Computed values

Crystal  Space group  Theory  Result
rhombohedral BiGaO₃  #161  PBEsol  volume of the conventional unit cell (hexagonal axes, Z = 6) 361.4 Å³
orthorhombic Ti₅CN₄  #71  GFN1-xTB (tight binding)  volume of the conventional unit cell 186.7 Å³; number of formula units Z 2
tetragonal Li₂ZnF₄  #91  r2SCAN  volume of the conventional unit cell 287.0 Å³; number of formula units Z 4
monoclinic (NH₄)₃Cu₄F₁₁  #5  r²SCAN+U  volume of the conventional unit cell 561.6 Å³; number of formula units Z 2; volume per atom 9.360 Å³
orthorhombic Co₂Zn₂SnGe  #38  MACE-MPA-0 (machine-learned potential)  volume of the conventional unit cell (12 atoms) 191.7 Å³
tetragonal PuIr₄B₄  #86  r2SCAN  volume of the conventional unit cell 231.3 Å³; number of formula units Z 2
tetragonal Sr₂ScO₄  #139  LAK  volume of the conventional unit cell (Z = 2) 216.2 Å³
trigonal SrZnAl₂As  #156  BLYP  volume of the conventional unit cell (5 atoms) 126.6 Å³
WRuN  P2/m  r2SCAN  volume of the conventional unit cell (Z = 2) 69.12 Å³
orthorhombic AlSbO₄  #65  r2SCAN  volume of the conventional unit cell 122.4 Å³; number of formula units Z 2
tetragonal SnGe₅  #115  PET-OMAD-S (machine-learned potential)  volume of the conventional unit cell 295.9 Å³; number of formula units Z 2
monoclinic Y₈PtZn₂  #12  r2SCAN  volume of the conventional unit cell 594.2 Å³; number of atoms in the cell 22; volume per atom 27.01 Å³
Pd2Ag3  C2/m  EAM (force field)  volume of the conventional unit cell (10 atoms) 159.4 Å³
AlB2-type VB₂  -  r2SCAN  volume of the conventional unit cell 23.26 Å³; number of formula units Z 1
BaSn(BO3)2  R-3  r2SCAN  volume of the conventional unit cell (hexagonal axes) 387.6 Å³; number of formula units Z 3
Hf2ZrNiSi4  Pmm2  r2SCAN  volume of the conventional unit cell (8 atoms) 130.0 Å³